SrCuAs in P63/mmc, (10-12) surface, ending in CuAs over 2 Sr, from the bulk band edges by DFT-r2SCAN => conduction band minimum below the vacuum level 2.80 eV
Hf4GaAlC2 in P-6m2 by DFT-r2SCAN => unsigned quadrupole coupling constant (QCC) of Al 18.3 MHz, highest NQR transition frequency for Al 5.49 MHz, EFG tensor eigenvalue V$_{zz}$ for C 0.31 ×10²¹ V/m², carbon electric field gradient (EFG) asymmetry parameter 0.00
Li$_{6}$IrO$_{6}$ in R$\bar{3}$ by DFT-r2SCAN => average net Bader charge per Li atom 0.90 e, average net Bader charge per Ir atom 2.23 e, average net Bader charge per O atom -1.27 e
AgInGeTe$_{4}$ in I$\bar{4}$, vacant Ge site ($\mathrm{Va_{Ge}}$), at the chemical potential limit most favorable to the defect by r2SCAN+rVV10 with HSE06 band edges (remark: further charges may be stable) => energy of defect formation with the Fermi level at the gap centre 1.87 eV